Computed values

According to DFT-r2SCAN, the uranium oxide U<sub>3</sub>O<sub>8</sub> (P-31m) has a volume of the unit cell (Z = 1) of 148.9 Å³.

At the MACE-MPA-0 (machine-learned potential) level, CsCaSbBr6 (P312) shows a unit cell volume (9 atoms) of 406.1 Å³ and a volume per atom of 45.12 Å³.

At the r²SCAN+rVV10 level, LiH<sub>2</sub>PO<sub>4</sub> (Pna2<sub>1</sub>) shows a cell volume of 318.1 Å³ and a number of atoms in the cell of 32.

At the r²SCAN+rVV10 level, the yttrium silver selenide Y<sub>2</sub>AgSe (Cmcm) shows a cell volume V of 387.5 Å³ and a number of formula units Z of 4.

According to r²SCAN+rVV10, Ca2Cl3F (P42/mcm) has a unit cell volume (12 atoms) of 262.0 Å³.

According to DFT-r2SCAN, Hf4MoSi3 (I4/mcm) has a volume of the unit cell of 549.6 Å³ and a number of atoms in the cell of 32.

According to DFT-r2SCAN, the niobium tungsten boride NbW<sub>2</sub>B<sub>6</sub> (R-3m) has a conventional cell volume (hexagonal axes, Z = 3) of 241.5 Å³.

According to r²SCAN+rVV10, the rubidium thorium plutonium telluride Rb<sub>2</sub>ThPuTe<sub>4</sub> (P2/m) has a volume of the unit cell of 309.8 Å³, a number of formula units Z of 1 and a volume per atom of 38.72 Å³.

According to DFT-r2SCAN, the zirconium tantalum gallium boride Zr<sub>2</sub>Ta<sub>2</sub>GaB<sub>6</sub> (Cmmm) has a cell volume of 241.6 Å³ and a number of atoms in the cell of 22.

At the DFT (LDA) level, intermetallic Y<sub>2</sub>PtCd (Fm-3m) shows a unit cell volume of 347.1 Å³ and a number of atoms in the cell of 16.

According to GFN1-xTB (tight binding), fcc W has a unit cell volume of 67.48 Å³ and a number of atoms in the cell of 4.

According to DFT-PBEsol, open-framework Si (Si24) (Cmcm) has a volume of the unit cell (24 atoms) of 518.0 Å³ and a volume per atom of 21.59 Å³.

At the DFT-PBEsol level, CuGeF<sub>6</sub> (P3) shows a unit cell volume (24 atoms) of 291.9 Å³.

According to DFT (LDA), B<sub>4</sub>PNSb<sub>2</sub> (R3m) has a volume of the unit cell (hexagonal axes) of 317.3 Å³ and a number of formula units Z of 3.

According to DFT-PBEsol, K2SeI4 (I4/mmm) has a unit-cell volume of 582.7 Å³ and a number of formula units Z of 2.

At the PET-OMAD-S (machine-learned potential) level, zinc-blende CdSe (F-43m) shows a unit cell volume (Z = 4) of 225.2 Å³ and a volume per atom of 28.15 Å³.

At the DFT-r2SCAN level, intermetallic NbCuSn (P6<sub>3</sub>/mmc) shows a cell volume V (Z = 2) of 101.7 Å³ and a volume per atom of 16.95 Å³.

At the DFT-PBEsol level, the hafnium titanium tantalum silicide Hf<sub>3</sub>TiTa<sub>4</sub>Si<sub>4</sub> (Amm2) shows a conventional cell volume of 411.0 Å³ and a number of formula units Z of 2.

At the DFT-r2SCAN level, the mercury cadmium sulfide HgCd<sub>4</sub>S<sub>5</sub> (I-4) shows a conventional cell volume of 510.4 Å³ and a number of formula units Z of 2.

According to DFT (LDA), the thallium aluminum sulfide TlAlS<sub>2</sub> (C2/c) (remark: doubtful: it relaxed to a cell whose proportions differ from the given one's by over 8%) has a cell volume V of 353.9 Å³, a number of formula units Z of 4 and a volume per atom of 22.12 Å³.

At the EAM (force field) level, intermetallic TiTa<sub>2</sub>Mo<sub>6</sub> (P-31m) shows a volume of the conventional unit cell (9 atoms) of 146.6 Å³ and a volume per atom of 16.29 Å³.

At the r²SCAN+D4 level, Pr<sub>2</sub>O<sub>2</sub>S (P-3m1) shows a cell volume V (5 atoms) of 91.98 Å³.

According to PET-OMat-S (machine-learned potential), the manganese iron germanide Mn<sub>2</sub>Fe<sub>3</sub>Ge<sub>3</sub> (R-3m) has a unit cell volume (hexagonal axes, Z = 3) of 280.0 Å³.

According to DFT-r2SCAN, CaGaO<sub>2</sub>Cl (C2/m) has a cell volume of 320.2 Å³ and a number of formula units Z of 4.

At the DFT-PBEsol level, the rubidium technetium oxide Rb<sub>3</sub>TcO<sub>4</sub> (I-42m) shows a cell volume V of 331.7 Å³ and a number of formula units Z of 2.

According to PET-OMAD-S (machine-learned potential), NaPb<sub>4</sub>B<sub>3</sub>N<sub>6</sub> (Im-3m) has a unit cell volume of 422.8 Å³ and a number of formula units Z of 2.

According to DFT-PBEsol, ordered Sn<sub>0.125</sub>Ge<sub>0.125</sub>Si<sub>0.75</sub> (P3m1) has a cell volume (8 atoms) of 175.1 Å³ and a volume per atom of 21.89 Å³.

At the DFT-r2SCAN level, Cd<sub>2</sub>Si<sub>2</sub>As<sub>3</sub>P (C2) shows a cell volume of 371.5 Å³ and a number of formula units Z of 2.

According to DFT-HSE06, Cd<sub>3</sub>Zn<sub>3</sub>Te<sub>2</sub>S<sub>2</sub>Se<sub>2</sub> (Cm) has a cell volume of 640.6 Å³ and a number of formula units Z of 2.

According to DFT-PBE, the zirconium cobalt germanide ZrCo<sub>2</sub>Ge<sub>2</sub> (I4/mmm) has a cell volume of 147.2 Å³ and a number of formula units Z of 2.

At the PET-MAD-S 1.6+D3(BJ) (machine-learned potential) level, Al<sub>3</sub>P<sub>2</sub>Sb (Imm2) shows a volume of the unit cell of 274.1 Å³ and a number of formula units Z of 2.

According to DFT-r2SCAN, Sr2Pd3Pt (R-3m) has a volume of the unit cell (hexagonal axes) of 363.5 Å³ and a number of formula units Z of 3.